Crystal; Space group; Theory; Remark; Result
magnesium selenate; I-4; r2SCAN meta-GGA; -; volume 18.5 Å³ per atom
InAlS3; P61; r2SCAN meta-GGA; -; energy of formation -1.02 eV per atom
Mn3Pt4Ga; I4/mmm; r2SCAN meta-GGA; -; "mean Bader charge (Mn) 0.99 e; mean Bader charge (Pt) -0.93 e; mean Bader charge (Ga) 0.75 e"
VCl4; P-1; r2SCAN+U+rVV10; -; volume 27.9 Å³ per atom
amorphous Si40N35H25 (2.355 g/cm3); -; r2SCAN+rVV10; "a learned potential made the glass; this method failed its lab check; its conductivities tend to be low"; "Allen-Feldman thermal conductivity at 300 K 0.853 W/(m K); thermal diffusivity at 300 K 0.457 mm²/s"
La12Ni2Ir5; C2/m; r2SCAN meta-GGA; -; calculated band gap with spin-orbit coupling 0.00 eV
FrK2Cu3As2; R-3m; r2SCAN+rVV10; -; "field gradient Vzz (Cu) -8.79 ×10²¹ V/m²; field gradient's asymmetry (Cu) 0.01; quadrupole coupling size (Cu) 46.8 MHz; highest NQR line (Cu) 23.4 MHz; field gradient Vzz (As) 0.99 ×10²¹ V/m²; field gradient's asymmetry (As) 0.00"
Ni2GaO2(BO3); Pbam; r2SCAN+U; -; bulk modulus 198 GPa